Simulation summary

When La4B2N5 [C2/m] is calculated with DFT (r2SCAN), the lightness in the CIE L*a*b* color space is 56, the a* coordinate in CIELAB color space is -1, the b* is -3 and the chroma C* is 3.